| Formula | Space group | System | Method | Remark | Result | lab value |
|---|---|---|---|---|---|---|
| YCo3 | No. 63 | - | r²SCAN | - | nearest neighbours (Co–Co) 2.39 Å; nearest neighbours (Y–Co) 2.85 Å | - |
| VAl14 | No. 136 | - | r²SCAN | - | states at the Fermi level per eV per atom of its element (V 3d) 1.40; states at the Fermi level per eV per atom of its element (Al 3p) 0.24 | - |
| glassy gallium indium tin oxide (In/(Ga+In+Sn) = 0.33, Sn/(Ga+In+Sn) = 0.3) | - | - | r2SCAN with HSE06's shift | a learned potential made the glass | refractive index at 633 nm 2.017 | - |
| chalcopyrite-type zinc germanium phosphide | - | - | B3LYP | - | lattice constant a 5.545 Å; lattice constant c 10.902 Å | a = 5.465, c = 10.771 Å (chalcopyrite, 298 K) |
| indium monosulfide (InS) | No. 139 | - | r2SCAN+rVV10 | - | density 5.54 g/cm³; cohesive energy 3.55 eV/atom | InS (orthorhombic, Pnnm): density 5.2 g/cm³ (298 K) |
| K2CaGe2S4 | C2/m | - | SevenNet-0+D3(BJ) (machine-learned potential) | - | volume 24.1 Å³/atom | - |
| TiPtGe(110) on rhombohedral CuAlO2(01-12) | - | - | r2SCAN+rVV10 with HSE06 band edges | - | valence offset (film less substrate) 1.42 eV; conduction offset (film less substrate) -0.569 eV | - |
| Sr2Zn15Al2 | No. 166 | - | r²SCAN | - | permittivity at 633 nm (ε1) -12; permittivity at 633 nm (ε2) 44 | - |
| Ta8B11 | Imm2 | - | r²SCAN | - | plasma frequency 4.16 eV; rms Fermi velocity 5.47 ×10⁵ m/s; resistivity times mean free path 16.5 ×10⁻¹⁶ Ω m²; lowest plasma frequency 3.82 eV; highest plasma frequency 4.53 eV; resistivity times mean free path along best axis 13.7 ×10⁻¹⁶ Ω m² | - |
| ScAl5N6 | No. 156 | - | r²SCAN | - | lowest optical phonon at the zone centre (negative if imaginary) 85.96 cm⁻¹; mean lattice thermal conductivity at 300 K 105.4 W/(m K); lattice thermal conductivity across the c axis at 300 K 139.9 W/(m K); mean lattice thermal conductivity at 300 K with a single isotope of each element 105.5 W/(m K) | - |
| Na2TlAsO4 | I-42m | - | LAK | - | hole mass (harmonic mean over directions) 1.212 m_e | - |
| KHg2CoO4 | No. 23 | - | HSE06 | - | sizes of the largest moments within atomic spheres (Co) 2.91 μB; sizes of the largest moments within atomic spheres (O) 0.19 μB | - |
| CaLaCuSe2S | No. 63 | (130) face, terminated by Cu over CaS | r²SCAN | - | tensile surface stress averaged over directions 0.9 N/m | - |
| Sc2MgAu4Sn | No. 166 | - | r²SCAN | - | field gradient Vzz (Sc) 0.56 ×10²¹ V/m²; field gradient's asymmetry (Sc) 0.00; quadrupole coupling size (Sc) 2.99 MHz; highest NQR line (Sc) 0.640 MHz; field gradient Vzz (Mg) -0.43 ×10²¹ V/m²; field gradient's asymmetry (Mg) 0.00 | - |
| BaSn2 | I41/amd | - | r²SCAN | - | states at Fermi level with spin-orbit coupling 0.46 per eV per atom | - |
| NpTa4O12 | No. 139 | - | r2SCAN shifted to the HSE06 gap | - | refractive index at long wavelengths 2.08; electronic permittivity 4.32; refractive index at 589 nm 2.13; birefringence at long wavelengths 0.152; birefringence at 589 nm 0.165; Abbe number 30 | - |
| I41md NbAs(001) on F-43m GaN(110) | - | - | r2SCAN+rVV10 | - | shortest distance across 1.96 Å | - |
| manganese carbodiimide (MnCN2) | No. 194 | - | r²SCAN | not the ground state | bulk modulus 106 GPa | - |
| NiGeO3 | No. 161 | - | rigid-ion Morse (force field) | not the ground state | lowest optical phonon at the zone centre (negative if imaginary) 160.6 cm⁻¹ | - |
| kapellasite (H6Cu3ZnO6Cl2) | - | neutral Zn-on-Cu antisite defect (Zn_Cu), supercell of 36 atoms | GW (G0W0@r2SCAN) | - | calculated gap between filled and empty levels 3.654 eV | - |
| AgGaGeSe4 | No. 82 | - | r2SCAN and r2SCAN+rVV10 | - | refractive indices for light polarised (across c) 2.684; refractive indices for light polarised (along c) 2.707 | - |
| Ca4BiNSe | No. 63 | - | r2SCAN+rVV10 | - | distance to the next valence band 0.00 eV | - |
| La4YCu5 | No. 123 | - | r²SCAN | - | bulk modulus 60 GPa | - |
| Ni3Ge | No. 194 | - | r²SCAN | - | bulk modulus 215 GPa | - |
| NaSeAsS | Cc | Rb substituting for Na, 1 in 8 | r²SCAN | - | substitution energy 0.17 eV | - |
| Cs2LiRhBr6 | No. 164 | - | r2SCAN+rVV10 | - | energy above hull 0.0 meV/atom; cohesive energy 3.24 eV/atom; density 4.71 g/cm³ | - |
| K6PuBr8 | No. 148 | - | r2SCAN+rVV10 | - | magnetisation 0.13 T | - |
| Hf6C5N | No. 12 | - | r²SCAN | - | elastic constant (C44) 209 GPa; elastic constant (C55) 208 GPa; elastic constant (C66) 204 GPa; elastic constant (C15) -6.0 GPa; elastic constant (C25) 6.4 GPa; elastic constant (C35) 0.2 GPa | - |
| MgRh2Si | No. 225 | - | r²SCAN | - | formation energy -0.80 eV/atom | - |
| Ba5In2Ga | No. 55 | - | r²SCAN | - | log moment slope with log volume 8.59; hydrostatic bulk modulus 15.5 GPa | - |
| Sc2ZrRh3 | P4/mmm | - | r²SCAN | - | wavelength (dip in reflectance) 440 nm; reflectance (dip in reflectance) 32 % | - |
| Ni6Cu5Sn | No. 65 | - | r²SCAN | - | states at the Fermi level 0.61 per eV per atom | - |